Y(CO3)(OH)·H2O in Cc; hybrid DFT (HSE06); theoretical least direct gap 7.14 eV
wadeite-type O9Rb2Si3Ti; DFT (r2SCAN); theoretical least direct gap 3.77 eV